First-principles data

compound  symmetry  theory  remark  k at 589 nm
Pb₃CdSe₄  Amm2  rev-vdW-DF2  doubtful  2.219